Computed values

formula  space group  theory  N(EF) [per eV per atom]
cubic aluminum  P4_132  r2SCAN  0.39
CrFeCoGe  Imm2  r2SCAN  0.39
hexagonal Ho7Rh3  P6_3mc  r2SCAN  0.55
CrCo2Ni9  P4/mmm  r2SCAN  1.09
SrCo2In5  Immm  r2SCAN  0.29
Ti2TaCu  P4/mmm  r2SCAN  1.05
BaAg2Au2  I4/mmm  r2SCAN  0.34
tetragonal CaIn2Sb  P4/mmm  r2SCAN+rVV10  0.40